DFT results

Q: What does DFT (r2SCAN) give for intermetallic SrPtCd in #62?
A: The energy above hull is 0.0 meV/atom, the cohesive energy is 3.60 eV/atom, the states at Fermi level is 0.34 per eV per atom, the unenhanced Sommerfeld coefficient is 2.40 mJ/(mol K²), the density is 9.01 g/cm³ and the formation energy with spin-orbit coupling is -0.713 eV/atom.